Calculated properties

r²SCAN+rVV10 gives I₆SZn₄ in R3 a mean refractive index change per unit pressure of 33.44 10⁻³ per GPa, a maximum stress-optic coefficient of 19.5 per TPa, a maximum M_2 (longitudinal acoustic mode) of 35.44 10⁻¹⁵ s³/kg and a maximum n⁷p²/(ρv) for Brillouin scattering of 618.4 10⁻⁹ m² s/kg.
DFT-LDA gives Ag2AlGaSe4 in I-4 (remark: doubtful: it includes the strain energy of another functional's geometry) a formation energy from the elements of -0.48 eV atom⁻¹.